Computed values

| formula | symmetry | case | method | remark | result | experimental value |
|---|---|---|---|---|---|---|
| Ba2Sc2CuAgSe6 | Pm | - | DFT-HSE06 | - | formation enthalpy -1.68 eV per atom | - |
| RbBaSb(101) surface | Pnma | - | DFT-r2SCAN | - | surface energy per unit area 0.34 J/m2 | - |
| Hf3O3N2 | Cm | - | DFT-r2SCAN | signs depend on the cell's orientation | r62^ion -1.30 pm/V; r53^ion 1.17 pm/V; r21^ion -0.87 pm/V; r11^ion -0.91 pm/V; r31^ion 0.41 pm/V; r23^ion -0.72 pm/V | - |
| TaNbO4 | C2/m | (010) surface | DFT-r2SCAN | - | surface energy per unit area 1.12 J/m2 | - |
| Ba2InAlSe5 | Cmc2_1 | - | r2SCAN+rVV10 | - | E above hull 35 meV/atom; atomization energy per atom 4.29 eV per atom; theoretical density 5.26 g/cm^3 | - |
| La3ZnAlS7 | P63 | N on S's site, site 2b at 1/3 2/3 0.78 | DFT-HSE06 | - | transition level ε(+3/0) measured from the VBM 0.45 eV; transition level ε(+3/0) measured down from the CBM 2.86 eV; transition level ε(0/−1) measured from the VBM 0.53 eV; transition level ε(0/−1) measured down from the CBM 2.78 eV | - |
| SnGeTe2(10-11) surface | R-3m | outermost layer half a layer of Ge, subsurface Te | r2SCAN+rVV10 | - | calculated surface gap 0.18 eV | - |
| Y2AgZnAs2O2 | P-4m2 | - | DFT-r2SCAN | - | unscreened plasma energy of the conduction electrons 3.18 eV; smallest principal value of unscreened ħω_p 0.47 eV; lowest plasmon energy ħω_pl 1.66 eV; width of the transparent region above the plasmon frequency 0.00 eV; solar-weighted absorptance of an optically thick sample 66 %; VLT (10 nm film) 87 % | - |
| a-SiNO (atomic ratio Si:N:O = 40:40:20) | - | - | r2SCAN+rVV10 | a learned potential made the glass | mean Born effective charge of nitrogen -2.27 e; mean Born effective charge of oxygen -1.94 e; mean Born effective charge of silicon 3.25 e | - |
| CeS2 | P2_1/c | - | DFT-r2SCAN | - | theoretical density 5.02 g/cm^3 | CeS2 (orthorhombic, Pnma): density 4.9 g/cm³ |
| Zn5HgS6 | P1 | - | DFT-PBEsol | - | calculated bandgap energy 0.97 eV | - |
| Sc2Y2As2BiSb | Pm | - | DFT (LDA) | doubtful: it includes the strain energy of another functional's geometry | ΔH_mix relative to ScYAsSb (R3m) and ScYAsBi (R3m) 1.086 meV/atom | - |
| TlSe-type InGaSe2 | - | CB electrons | HSE06+SOC | - | Seebeck coefficient (1e+18 cm⁻³ doping, 600 K) 8 uV/K; Seebeck coefficient (1e+19 cm⁻³ doping, 600 K) -75 uV/K; Seebeck coefficient (1e+20 cm⁻³ doping, 600 K) -102 uV/K | - |
| RbSr2OsO5 | Immm | - | DFT-r2SCAN | - | maximum integrated spin magnetization within an atomic sphere 1.22 Bohr magnetons | - |
| Zn2SnPbAs2Sb2 | P1 | - | vdW-DF3-opt2 | doubtful: it includes the strain energy of another functional's geometry | energy difference ΔE with respect to the C2 ordered configuration 10.45 meV/atom | - |
| MnInGe | I4mm | - | DFT-PBEsol | - | average volume per atom 16.4 Å3/atom | - |
| AuAlTe2 | P4_2/m | V_Au, under the most favorable growth conditions for the defect | r2SCAN+rVV10 with HSE06 band edges | - | formation energy with the Fermi level at midgap 0.38 eV | - |
| SiO2 | C222 | - | DFT-r2SCAN | - | C11 64.3 GPa; C12 33.3 GPa; C13 -11.4 GPa; C22 83.3 GPa; C23 -21.4 GPa; C33 53.2 GPa | - |
| MgHgSe2 | P2_1/m | Cd_Hg, site fraction 1/8 | DFT-PBEsol | - | ΔE_sub -0.50 eV | - |
| Bi3Sb | R3m | - | r2SCAN+rVV10 | - | plasmonic FOM (−Re ε/Im ε) at 633 nm 0.37; solar-weighted absorptance of an optically thick sample 26 %; VLT (10 nm film) 9 %; width of the photon-energy range with hyperbolic dispersion 0.00 eV; interband ε_2 averaged over 800–2500 nm 73 | - |
| Lu2WO6 | P2_12_12_1 | C_O, crystallographic site 4a located at 0.18, 0.64, 0.82 | r2SCAN with HSE06 band edges | further charges may be stable | E_ZPL (hole capture, initial charge +1) 2.62 eV; relaxation energy for hole capture in charge state +1 1.06 eV; mean phonon energy ħω for hole capture at q = +1 83 meV; Huang–Rhys factor S (lower bound, hole capture, q = +1) 12.8; classical nonradiative hole-trapping barrier (defect charge +1 before capture) 0.58 eV; E_em (radiative h⁺ capture, initial charge +1) 1.57 eV | - |
| VWS3Se | P3m1 | - | DFT (LDA) | - | total magnetic moment per atom 0.08 μB/atom | - |
| MgInCl3 | Pnma | - | r2SCAN+rVV10 | - | average volume per atom 24.2 Å3/atom | - |
| CuPdO2 | Pmmm | - | DFT-r2SCAN | - | average volume per atom 11.7 Å3/atom | - |
| Co2TeO3 | C2/c | - | r2SCAN+U shifted to the HSE06 gap | - | refractive index at 17° from [001] at a wavelength of 589 nm 2.23; refractive index along the b axis at 589 nm 2.55; refractive index at 589 nm for light polarized at 15° to a 2.81 | - |
| C10H13NOS | P-1 | - | r2SCAN+rVV10 | - | electric field gradient V_zz at O 16.0 ×10²¹ V/m²; oxygen electric field gradient (EFG) asymmetry parameter 0.37; abs(C_Q) for O 9.87 MHz; highest ν_NQR(O) 2.89 MHz; electric field gradient V_zz at N -7.11 ×10²¹ V/m²; nitrogen electric field gradient (EFG) asymmetry parameter 0.48 | - |
| Mg4Te3Se | P-4m2 | - | GW (G₀W₀@r2SCAN) | - | calculated bandgap energy 3.94 eV | - |
| monoclinic Ga2O3 | - | nearest-neighbor O_i–In_Ga pair | DFT-r2SCAN | - | metastable transition level ε(0/−1) measured from the VBM 2.12 eV; metastable transition level ε(−1/−2) measured from the VBM 2.17 eV | - |
| Ag3VS2Te2 | Cmm2 | - | mBEEF | - | formation enthalpy -0.38 eV per atom | - |
| Y5Mg2Ni2 | Cmce | - | DFT-r2SCAN | - | mean net atomic charge of Y from Bader analysis 1.15 e; mean net atomic charge of Mg from Bader analysis -0.87 e; mean net atomic charge of Ni from Bader analysis -2.01 e | - |
| AuLaO2 | P6_3/mmc | - | r2SCANh | - | calculated bandgap energy 1.10 eV | - |
| YMnIr2Al | I-4m2 | - | DFT-HSE06 | not the ground state | calculated bandgap energy 0.00 eV | - |